Crystal  Space group  Theory  Result
AlSn  P63/mmc, no. 194  PBE  unit cell volume (4 atoms) 96.82 Å³
Y6CoCu5  Immm, no. 71  r2SCAN  unit cell volume (24 atoms) 488.2 Å³